DFT results

Crystal; Symmetry; Method; Remark; Result; measured
monoclinic Rb3PmHo2Se6; C2/m, no. 12; r2SCAN+rVV10; 4f levels left out; "energy above hull (E_hull) 2 meV/atom; calculated density 5.49 g/cc"; -
cubic RbK2CrH6; Fm-3m, no. 225; DFT (r2SCAN); -; "energy above hull (E_hull) 32 meV/atom; E_coh 2.26 eV per atom; calculated density 2.26 g/cc"; -
cubic Sr2AuScO6; Fm-3m, no. 225; DFT (r2SCAN); -; "energy above hull (E_hull) 36 meV/atom; E_coh 5.11 eV per atom; calculated density 6.59 g/cc; E_form (SOC) -2.329 eV per atom"; -
monoclinic C6H6Cl2N2Pt; P2_1/c, no. 14; r2SCAN+rVV10; -; "energy above hull (E_hull) 226 meV/atom; E_coh 4.81 eV per atom; calculated density 3.08 g/cc; E_form (SOC) -0.179 eV per atom"; -
orthorhombic KHg(CN)2I; Cmcm, no. 63; r2SCAN+rVV10; -; "energy above hull (E_hull) 368 meV/atom; E_coh 4.15 eV per atom; calculated density 4.15 g/cc; E_form (SOC) -0.133 eV per atom"; -
hexagonal MoS2 (molybdenum disulfide); P-6m2, no. 187; r2SCAN+rVV10; -; "energy above hull (E_hull) 25 meV/atom; E_coh 5.02 eV per atom; calculated density 4.48 g/cc"; "MoS2 (P63/mmc): cohesive energy = 5.13 eV per atom (heats of formation); MoS2 (molybdenite, P63/mmc): density = 5.05 g/cm³"
SrMgUO5; C2/c; DFT (r2SCAN); -; "energy above hull (E_hull) 79 meV/atom; E_coh 6.15 eV per atom; calculated density 5.72 g/cc; E_form (SOC) -3.286 eV per atom"; -
trigonal TbMgInCl6; P-31c, no. 163; r2SCAN+rVV10; 4f levels left out; "energy above hull (E_hull) 42 meV/atom; calculated density 3.24 g/cc"; -
C4H6AuClN2; P-1; r2SCAN+rVV10; -; "energy above hull (E_hull) 242 meV/atom; E_coh 4.39 eV per atom; calculated density 3.33 g/cc; E_form (SOC) -0.129 eV per atom"; -
tetragonal RbK2SeF; P4/mmm, no. 123; r2SCAN+rVV10; -; "energy above hull (E_hull) 15 meV/atom; E_coh 3.21 eV per atom; calculated density 3.17 g/cc"; -
rhombohedral CeCr3(BO3)4; R32, no. 155; r2SCAN+U; -; "energy above hull (E_hull) 4 meV/atom; calculated density 4.43 g/cc"; -
triclinic C14H28MnN2O12S2; P-1, no. 2; r2SCAN+rVV10; -; "energy above hull (E_hull) 114 meV/atom; E_coh 4.46 eV per atom; calculated density 1.65 g/cc"; -
antarcticite (CaCl2·6H2O); -; r2SCAN+rVV10; -; "energy above hull (E_hull) 0.0 meV/atom; E_coh 3.72 eV per atom; calculated density 1.80 g/cc"; density = 1.71 g/cm³ (given as specific gravity)
orthorhombic LiInTeSe; I2_12_12_1, no. 24; r2SCAN+rVV10; -; "energy above hull (E_hull) 10 meV/atom; E_coh 3.25 eV per atom; calculated density 4.69 g/cc; E_form (SOC) -0.874 eV per atom"; -
KNaMnO2; Cccm; r2SCAN+U; -; "energy above hull (E_hull) 0.0 meV/atom; calculated density 3.20 g/cc"; -
tetragonal LiAmF4; I4_1/a, no. 88; DFT (r2SCAN); -; "energy above hull (E_hull) 19 meV/atom; E_coh 4.96 eV per atom; calculated density 6.91 g/cc; E_form (SOC) -3.742 eV per atom"; -